When Na$_{4}$Ca$_{2}$SiAs$_{4}$ [No. 9] is calculated with r²SCAN+rVV10, the energy above the convex hull is 0.0 meV/atom, the E$_{coh}$ is 3.21 eV per atom and the density is 3.11 g/cc.

We ran r²SCAN on Ca$_{3}$Zn$_{2}$In [No. 123] and found that its ε′(633 nm) is -4.2 and its imaginary part of the relative permittivity at 633 nm is 11.

We ran r²SCAN+rVV10 on C$_{20}$H$_{8}$F$_{12}$N$_{2}$O$_{8}$Ru$_{2}$ [No. 2] and found that its bulk modulus B is 14 GPa.

When the (100) surface of HfZrNb$_{2}$Si$_{2}$ [No. 107] (7.6-Å-thick slab) is calculated with vdW-DF3-opt1, the N(E) within ~0.2 eV of E$_{F}$ is 1.179 states/eV per atom.

When a $\mathrm{Cu_{i}}$ center in beta-K$_{2}$CO$_{3}$ (growth conditions giving the lowest defect formation energy) is calculated with r²SCAN with HSE06 band edges, the E$_{form}$ (E$_{F}$ at midgap) is 3.28 eV.

When AgAu$_{6}$ [No. 123] is calculated with r²SCAN, the intensity reflection coefficient at 450 nm is 48 %, the intensity reflection coefficient at 550 nm is 61 %, the intensity reflection coefficient at 633 nm is 77 % and the intensity reflection coefficient at 650 nm is 79 %.

We ran r²SCAN on Ta$_{2}$Mn$_{4}$Al$_{3}$C$_{3}$ [No. 15] and found that its Fermi-level DOS projected onto Ta 5d orbitals (per eV per Ta atom) is 0.50, its Fermi-level DOS projected onto Mn 3d orbitals (per eV per Mn atom) is 0.70, its Fermi-level DOS projected onto Al 3p orbitals (per eV per Al atom) is 0.11 and its Fermi-level DOS projected onto C 2p orbitals (per eV per C atom) is 0.10.

When the (100) surface of In$_{3}$BiTe [No. 11] (top layer In, then Te) is calculated with r²SCAN+rVV10, the workfunction is 4.15 eV.